DFT results

[DFT-r2SCAN] Ca2Sb2O7 [Fd-3m]: vibrational contribution to the free energy at 50 K = 69 meV atom⁻¹, vibrational contribution to the free energy at 100 K = 68 meV atom⁻¹, vibrational contribution to the free energy at 200 K = 61 meV atom⁻¹, vibrational contribution to the free energy at 298 K = 46 meV atom⁻¹, vibrational contribution to the free energy at 600 K = -34 meV atom⁻¹, vibrational contribution to the free energy at 1000 K = -196 meV atom⁻¹
[DFT-r2SCAN] Cd3BeO4 [Pmn21]: vibrational contribution to the free energy at 50 K = 62 meV atom⁻¹, vibrational contribution to the free energy at 100 K = 59 meV atom⁻¹, vibrational contribution to the free energy at 200 K = 46 meV atom⁻¹, vibrational contribution to the free energy at 298 K = 25 meV atom⁻¹, vibrational contribution to the free energy at 600 K = -74 meV atom⁻¹, vibrational contribution to the free energy at 1000 K = -261 meV atom⁻¹
[DFT-r2SCAN] CsUO3F [P21/m]: vibrational contribution to the free energy at 50 K = 49 meV atom⁻¹, vibrational contribution to the free energy at 100 K = 45 meV atom⁻¹, vibrational contribution to the free energy at 200 K = 27 meV atom⁻¹, vibrational contribution to the free energy at 298 K = 0.0 meV atom⁻¹, vibrational contribution to the free energy at 600 K = -121 meV atom⁻¹, vibrational contribution to the free energy at 1000 K = -339 meV atom⁻¹
[r2SCAN+U] NiF3 (nickel trifluoride) [R-3]: vibrational contribution to the free energy at 50 K = 62 meV atom⁻¹, vibrational contribution to the free energy at 100 K = 61 meV atom⁻¹, vibrational contribution to the free energy at 200 K = 52 meV atom⁻¹, vibrational contribution to the free energy at 298 K = 36 meV atom⁻¹, vibrational contribution to the free energy at 600 K = -51 meV atom⁻¹, vibrational contribution to the free energy at 1000 K = -223 meV atom⁻¹